Compound  Symmetry  Case  Functional  Surface ionization energy [eV]
BaCaSn  Pnma  (101) surface  r2SCAN  2.6
(10-2)-oriented LaGeS3 surface  P21/c, no. 14  S termination above La, from the bulk band edges  HSE06  5.6